Simulation summary

We ran r2SCAN+rVV10 with HSE06 band edges on the rhombohedral RbNdS₂ (0001)/trigonal MgI₂ (0001) heterojunction (remark: 4f levels left out) and found that its VBO (film relative to the substrate) is 3.75 eV and its CBO (film relative to the substrate) is 2.69 eV.
When InHgAsSe (R3m) is calculated with DFT (LDA), the volume per atom is 27.6 Å³ per atom.
We ran r2SCAN+rVV10 on FrNiPS4 (I4/mcm) and found that its electron effective mass in the ab plane is 1.4 m_0 and its effective mass of electrons along the crystallographic c axis is 1.2 m_0.
When Pd₂NbTaB₂ (Amm2) is calculated with DFT (r2SCAN), the rigidity modulus is 124 GPa, the Young's modulus (Y) is 319 GPa, the Poisson's ratio ν is 0.29, the ρ_calc is 11.3 g/cc, the inverse volume compressibility is 248 GPa and the A^U is 1.0.
When MgTlRb₂F₅ (Immm) is calculated with DFT (r2SCAN), the electron band mass is 0.93 m_0.
When TaSrO₂N (Cc) is calculated with DFT (r2SCAN) (remark: signs depend on the cell's orientation), the piezoelectric matrix element e31 (stress-charge form) is 1.30 C/m2, the piezoelectric matrix element e32 (stress-charge form) is 3.15 C/m2, the piezoelectric matrix element e33 (stress-charge form) is 4.20 C/m2 and the piezoelectric matrix element e35 (stress-charge form) is -1.59 C/m2.
When Co₄La₃Si₄I (I-4m2) is calculated with DFT (r2SCAN), the ⟨γ⟩_Wulff is 0.67 J m-2, the percentage area of the main crystallographic form in the equilibrium habit is 61 %, the equilibrium crystal shape (ECS) flatness is 3.55, the elongation of the equilibrium morphology is 1, the equilibrium morphology sphericity is 0.72 and the energy of formation for a particle 5 nanometres in size is -0.648 eV atom⁻¹.
We ran r2SCAN+rVV10 on C₁₄H₈Ag₂N₈ (P-1) and found that its rigidity modulus is 8.4 GPa, its Young's modulus (Y) is 22.3 GPa, its Poisson's ratio ν is 0.34, its ρ_calc is 2.42 g/cc, its inverse volume compressibility is 13.7 GPa and its A^U is 9.9.